MACE-MPA-0 (machine-learned potential) run on Ni3PtN (space group Pm-3m) finished: heat of formation = 0.0 eV/atom
MACE-MPA-0 (machine-learned potential) run on C12H16Cl2AuN4O2 (space group P-1) (remark: doubtful: it includes the strain energy of another functional's geometry) finished: heat of formation = -0.3 eV/atom
r²SCAN+rVV10 run on Rb6OSe2 (space group P-3m1) finished: heat of formation = -1.2 eV/atom
PBEsol run on Ti2B (space group R-3m) finished: heat of formation = -0.3 eV/atom
rMS-RPBEl run on ZrPtPdZn (space group F-43m) finished: heat of formation = -0.8 eV/atom
r2SCAN run on bismuth orthoborate (BiBO3) (space group R-3c) finished: heat of formation = -2.0 eV/atom
r2SCAN run on Sc11Sb3O24 (space group P1) finished: heat of formation = -3.2 eV/atom
HSE06 run on Pd3Zn2Al2 (space group R-3m) (remark: doubtful: it includes the strain energy of another functional's geometry) finished: heat of formation = -0.8 eV/atom
PBEsol run on Zn3Re4Si5O6N10 (space group Pm) finished: heat of formation = -1.1 eV/atom
AM05 run on CrOsCo4Al2 (space group R-3m) (remark: doubtful: it includes the strain energy of another functional's geometry) finished: heat of formation = -0.1 eV/atom
r2SCAN run on Ca3Ga2Si2 (space group Immm) finished: heat of formation = -0.6 eV/atom
r2SCAN run on Sr3PtSn3 (space group C2/m) finished: heat of formation = -0.8 eV/atom